DFT results

* Cu2La4O [I4/mmm]: r2SCAN+rVV10 net magnetic moment 0.00 μB/formula unit
* U2Sb3As [P-4m2]: DFT-r2SCAN net magnetic moment 0.00 μB/formula unit
* IrLuLiSb [F-43m]: DFT-PBE net magnetic moment 0.00 μB/formula unit
* Al4Fe3Mn2 [P-3m1]: DFT-r2SCAN net magnetic moment 11.84 μB/formula unit
* Tl4SiO4 [I41/a]: DFT-r2SCAN net magnetic moment 0.00 μB/formula unit
* ZnGeCl4 [P21/m]: r2SCAN+D4 net magnetic moment 0.00 μB/formula unit
* NiSiP [F-43m]: DFT-r2SCAN net magnetic moment 0.00 μB/formula unit
* In5Rh6Mn [Cmmm]: DFT-r2SCAN (remark: other calculations of this phase find no net moment) net magnetic moment 4.80 μB/formula unit
* Gd2CuO4 [I4/mmm]: r2SCAN-L (remark: other calculations of this phase find no net moment) net magnetic moment 13.97 μB/formula unit
* ZnTi2Hf3 [Cmmm]: DFT-r2SCAN net magnetic moment 0.00 μB/formula unit
* CdSiN2 [Pmc21]: DFT-HSE06 net magnetic moment 0.00 μB/formula unit
* ZnRhCa4 [F-43m]: DFT-r2SCAN net magnetic moment 0.00 μB/formula unit
* Cu2Al6O17B4 [Cm]: DFT-HSE06 net magnetic moment 0.00 μB/formula unit
* SnY5Te4 [I4/m]: DFT-r2SCAN net magnetic moment 0.00 μB/formula unit
* GaIn2Mg [P21/m]: DFT-r2SCAN net magnetic moment 0.00 μB/formula unit
* Ra2BaMoO6 [I4/m]: DFT-r2SCAN net magnetic moment 0.00 μB/formula unit
* Ir3Co4Ni [P4mm]: optPBE-vdW (remark: another spin order may be lower) net magnetic moment 5.83 μB/formula unit
* stannite Cu2MnSnSe4 [I-42m]: DFT-PBEsol (remark: other calculations of this phase find no net moment) net magnetic moment 4.78 μB/formula unit
* BiGaB2O6 [C2]: DFT-r2SCAN net magnetic moment 0.00 μB/formula unit
* Rh2AsSe3 [P21]: r2SCAN+rVV10 net magnetic moment 0.00 μB/formula unit
* Ba3RhMn2O9 [R3m]: rSCAN (remark: another spin order may be lower) net magnetic moment 1.00 μB/formula unit
* NiPt4 [C2/m]: SOGGA (remark: other calculations of this phase find no net moment) net magnetic moment 1.41 μB/formula unit
* cubic Y2O3 [Ia-3]: DFT-r2SCAN net magnetic moment 0.00 μB/formula unit
* LiN3 [Pa-3]: DFT-r2SCAN net magnetic moment 0.00 μB/formula unit
* NbNi2Se3 [P21/m]: r2SCAN+rVV10 net magnetic moment 0.00 μB/formula unit
* V4Sr3Li2O13 [I4/mmm]: DFT-r2SCAN (remark: another spin order may be lower) net magnetic moment 1.89 μB/formula unit
* Bi2OS2 [P4/nmm]: rev-vdW-DF2 net magnetic moment 0.00 μB/formula unit
* Zn2CdCuO4 [P3m1]: r2SCAN+rVV10 (remark: another spin order may be lower) net magnetic moment 1.00 μB/formula unit
* In2PdBa [Cmcm]: DFT-r2SCAN net magnetic moment 0.00 μB/formula unit
* Ga3Co8Mn4As [R-3m]: DFT-r2SCAN (remark: the magnetic order is undecided) net magnetic moment 18.77 μB/formula unit
* PaDyO4 [R-3m]: DFT-r2SCAN (remark: 4f moments left out) net magnetic moment 0.00 μB/formula unit
* Sr3TiVO7 [I4mm]: r2SCAN+U (remark: the magnetic order is undecided) net magnetic moment 0.00 μB/formula unit